DFT results

formula; space group; method; remark; net magnetic moment [μB per atom]
Lu3GaN; Pm-3m; DFT (r2SCAN); -; 0.00
BaRu2O6; P-31m; hybrid DFT (HSE06); -; 0.00
vanadium zirconium nitride (VZr₂N₃); I4/mmm; DFT (PBEsol); not the ground state; 0.19
NaZnP7; P1; r2SCAN+rVV10; -; 0.00
Br₂NV; Imm2; r2SCAN+rVV10; -; 0.00
Cs2Hg3Te2Se2; Iba2; DFT (PBE); -; 0.00
sodium lead fluoride (NaPbF₃); Cmcm; r2SCAN+rVV10; -; 0.00
Cl₂PZr₂; R3̄m; DFT-LDA; -; 0.00